Calculated properties

With r²SCAN + spin-orbit coupling, we obtain for Ca2PBr (#166) a magnitude of the valence-band spin splitting of 0.00 meV, a valence-band spin-splitting coefficient α of 0.00 eV Å, a CB spin splitting of 0.00 meV and a spin-splitting parameter α of the conduction band of 0.00 eV Å.
Calculations on C28H36N2O4S2 (#2) with r²SCAN+rVV10 yield a mean atomic volume of 8.6 Å³ per atom.